SnTl₄Se₄ (space group P2₁/c) by HSE -> calculated least direct gap 1.71 eV, calculated band gap with spin-orbit coupling 1.53 eV, calculated least direct gap with spin-orbit coupling 1.62 eV [observed: band gap = 1.5 eV]
Fe₂MnBa₃O₈ (space group P3̄m1) by HSE -> calculated least direct gap 2.60 eV
Ba₂LiNaBr₆ (space group P2₁/c) by HSE -> calculated least direct gap 5.87 eV, calculated band gap with spin-orbit coupling 5.71 eV, calculated least direct gap with spin-orbit coupling 5.71 eV
NaCl-type calcium telluride by revPBE+D3 -> calculated least direct gap 2.60 eV
Al₃BeAs₃Se (space group Pmn2₁) by HSEsol -> calculated least direct gap 2.44 eV, calculated band gap with spin-orbit coupling 2.30 eV, density 3.88 g/cm³, energy above competing phases 58 meV/atom
CsFe2As2 (space group I4/mmm) by r²SCAN -> calculated least direct gap 0.45 eV
SnZnSbAs (space group Cc) by HSE -> calculated least direct gap 0.51 eV, calculated band gap with spin-orbit coupling 0.37 eV, calculated least direct gap with spin-orbit coupling 0.37 eV
SmLiTe₂ (space group R3̄m) by HSE (remark: 4f levels left out) -> calculated least direct gap 2.68 eV, calculated band gap with spin-orbit coupling 1.12 eV
SmSrLiS₃ (space group C2/m) by HSE (remark: 4f levels left out) -> calculated least direct gap 2.66 eV
NaB₃ (space group P4/mbm) by HSE -> calculated least direct gap 1.62 eV, density 2.33 g/cm³, energy above competing phases -15 meV/atom
Pa2O2Cl5 (space group Cmmm) by HSE -> calculated least direct gap 0.65 eV
Pu₂PaF₁₁ (space group Ibam) by r2SCAN+U -> calculated least direct gap 0.29 eV, calculated band gap with spin-orbit coupling 0.05 eV
ZnCa₂P₂ (space group P2₁/c) by HSE -> calculated least direct gap 1.94 eV, calculated band gap with spin-orbit coupling 1.93 eV
ZnIn6Al2SnN10 (space group P1) by r²SCAN -> calculated least direct gap 0.79 eV
Ta₆Mg₃O₁₁ (space group P3̄m1) by HSE -> calculated least direct gap 1.72 eV, calculated band gap with spin-orbit coupling 1.17 eV, calculated least direct gap with spin-orbit coupling 1.67 eV
ushkovite (MgFe₂(PO₄)₂(OH)₂·8H₂O) by HSE -> calculated least direct gap 3.84 eV
antimony sulfobromide (space group Pnma) by HSE06+D3 -> calculated least direct gap 2.55 eV [observed: optical gap = 2.2 eV (approximate, light absorption)]
C₁₁H₁₅N₃O₂ (space group C2/c) by HSE -> calculated least direct gap 3.25 eV, calculated band gap with spin-orbit coupling 3.25 eV
CdZn2Cl6 (space group C2/c) by r2SCAN+rVV10 -> calculated least direct gap 4.28 eV
V₃TaBa₂O₃F₁₈ (space group R32), spin polarization neglected by HSE -> calculated least direct gap 5.85 eV, density 1.40 g/cm³
Mg₂Gd₂CaSi₃O₁₂ (space group I4₁/acd) by HSE -> calculated least direct gap 5.57 eV
HfNiCuO₄ (space group Pc) by r2SCAN+U -> calculated least direct gap 1.11 eV
Rh₃Tl₂RbF₁₂ (space group R3̄m) by HSE -> calculated least direct gap 3.24 eV, calculated band gap with spin-orbit coupling 3.13 eV, calculated least direct gap with spin-orbit coupling 3.13 eV
C₂₆H₂₉NO₆ (space group P1) by HSE -> calculated least direct gap 4.60 eV, calculated band gap with spin-orbit coupling 4.60 eV